DFT results

According to DFT (r2SCAN), Zr2V2FeCo in P21/m (remark: 37% if the elements aren't told apart) has a share of the equilibrium shape on its main form of face of 13 %.